[DFT-PBEsol] RuCoSi2 (P4/mmm): unit-cell volume = 45.60 Å³, number of formula units Z = 1, volume per atom = 11.40 Å³
[rev-vdW-DF2] In3PAs2 (No. 156): volume of the conventional unit cell (Z = 1) = 168.3 Å³
[MS-B86bl] Ag8CuBi3 (No. 156): unit cell volume = 249.5 Å³, number of atoms in the cell = 12, volume per atom = 20.79 Å³
[DFT-r2SCAN] AgInTe2 (R3m): unit-cell volume (hexagonal axes, Z = 3) = 411.4 Å³